DFT results

1. tetragonal Ru$_{7}$Sr$_{2}$B$_{8}$ (P4$_{2}$/m, #84): r2SCAN average interband contribution to Im(ε) in the 800–2500 nm range 18
2. orthorhombic ZnCu$_{6}$Pd$_{5}$ (Immm, #71): r2SCAN average interband contribution to Im(ε) in the 800–2500 nm range 23